Simulation summary

Q: What does LDA give for tetragonal Ni3Ta?
A: The N(E) within ~0.2 eV of E_F is 0.355 states/eV per atom and the mean Fermi velocity ⟨v_F⟩ is 4.569 10⁵ m/s.

Q: What does MS2 give for TaWAl10 in P312 (remark: doubtful)?
A: The N(E) within ~0.4 eV of E_F is 0.271 states/eV per atom.

Q: What does PBEsol give for trigonal Sr2N in P-3m1, No. 164?
A: The V/N is 28.6 Å^3/atom.

Task: estimate the r2SCAN result for monoclinic WPbSr2O6 in P21/c, No. 14.
Answer: crystal density 7.34 g/cc, E_hull (compound itself excluded from the hull) 67 meV/atom and cohesive energy 5.69 eV atom⁻¹